{"formula": "platinum tin sulfide (PtSnS)", "sg": "Pca21", "case": "(120) slab, Pt-terminated, with Sn2S2 beneath, from the bulk band edges", "xc": "DFT-r2SCAN", "valence band maximum below the vacuum level [eV]": 5.28}
{"formula": "C16H20CoN14S2 (010) surface", "sg": "P-1", "case": "terminated by H (out of 3 H), with 2 H (out of H2N2), C (out of CH), C, H (out of CH), 2 N (out of H2N2), 2 H (out of 3 H) and CHN beneath, from the bulk band edges", "xc": "DFT-HSE06", "valence band maximum below the vacuum level [eV]": 5.06}
{"formula": "Ba2SnTe2Se2 (001) surface", "sg": "P21/m", "case": "Ba-terminated, with Te beneath, from the bulk band edges", "xc": "r2SCAN+rVV10", "valence band maximum below the vacuum level [eV]": 3.68}
{"formula": "Nd3FeO6", "sg": "Cmc21", "case": "(110) surface", "xc": "r2SCAN+U", "remark": "4f levels left out", "valence band maximum below the vacuum level [eV]": 4.73}
{"formula": "magnesium vanadium iodide (Mg2VI6)", "sg": "P-31m", "case": "free-standing 2D crystal, 1 layer", "xc": "HSE06+D3", "valence band maximum below the vacuum level [eV]": 6.50}
{"formula": "potassium strontium uranium oxide (K4SrU3O12)", "sg": "Im-3m", "case": "(100) slab, terminated by a half layer of K4O2, with O beneath, from the bulk band edges", "xc": "DFT-r2SCAN", "valence band maximum below the vacuum level [eV]": 4.22}
{"formula": "SiS2", "case": "sheet, two layers, parallel, S over a deeper S", "xc": "r2SCAN+D4", "valence band maximum below the vacuum level [eV]": 6.71}
{"formula": "strontium samarium copper sulfide (SrSmCuS3)", "sg": "Pnma", "case": "(101) slab, Cu-terminated, with a half layer of S and S beneath, from the bulk band edges", "xc": "DFT-HSE06", "remark": "4f levels left out", "valence band maximum below the vacuum level [eV]": 6.31}
{"formula": "cubic RbCdF3", "sg": "Pm-3m", "case": "(100) surface, ending in half a plane of RbF over CdF2, from the bulk band edges", "xc": "DFT-r2SCAN", "valence band maximum below the vacuum level [eV]": 6.31}
{"formula": "magnesium mercury telluride (MgHgTe2)", "sg": "I-42d", "case": "(110) slab", "xc": "DFT-r2SCAN", "valence band maximum below the vacuum level [eV]": 5.61}
{"formula": "2H-AgCoO2", "sg": "P63/mmc", "case": "(11-20) surface, ending in AgCoO2 over AgCoO2, from the bulk band edges", "xc": "r2SCAN+U", "valence band maximum below the vacuum level [eV]": 5.52}
{"formula": "rocksalt SrS (110) surface", "sg": "Fm-3m", "case": "terminated by a half layer of SrS, with SrS beneath, from the bulk band edges", "xc": "r2SCAN+rVV10", "valence band maximum below the vacuum level [eV]": 4.89}
{"formula": "HgGa4Sb4Te", "sg": "R3m", "case": "(11-20) surface, ending in HgGa4Sb4Te over HgGa4Sb4Te, from the bulk band edges", "xc": "r2SCAN+rVV10", "valence band maximum below the vacuum level [eV]": 4.67}
{"formula": "tantalum titanium oxide (TaTi2O6)", "sg": "P42/mnm", "case": "(001) slab, 8.9 Å film", "xc": "r2SCAN+D3(BJ)-ATM", "valence band maximum below the vacuum level [eV]": 3.87}
{"formula": "rubidium zirconium molybdenum oxide (Rb8ZrMo6O24)", "sg": "C2/m", "case": "(010) slab, terminated by 2 O, with Rb2O2 beneath, from the bulk band edges", "xc": "DFT-r2SCAN", "valence band maximum below the vacuum level [eV]": 7.22}
{"formula": "Pb4Se3Te (100) surface", "sg": "Imm2", "case": "6.2 Å film", "xc": "DFT-PBEsol", "valence band maximum below the vacuum level [eV]": 4.38}